Computed values

## Bi in Im-3m
r2SCAN, with independent particles results
extinction coefficient k of the film at 193 nm: 2.12
thin-film refractive index (n) at λ = 193 nm: 0.62
absorber thickness for OD = 3 at λ = 193 nm: 55 nm

## Ca3 N4 U1 in I4/mmm
r2SCAN with the gap of HSE06, with independent particles results
extinction coefficient k of the film at 193 nm: 1.29
thin-film refractive index (n) at λ = 193 nm: 2.03